Computed values

Crystal; Space group; Method; Field gradient Vzz (Rh) [×10²¹ V/m²]; Field gradient's asymmetry (Rh); Field gradient Vzz (Cu) [×10²¹ V/m²]; Field gradient's asymmetry (Cu); Quadrupole coupling size (Cu) [MHz]; Highest NQR line (Cu) [MHz]
RhIrCu; P63mc; r²SCAN; -2.51; 0.00; -2.03; 0.00; 10.8; 5.41